At the PBEsol level, CuAu-I-type MnNi shows a unit cell volume of 23.66 Å³, a number of atoms in the cell of 2 and a volume per atom of 11.83 Å³.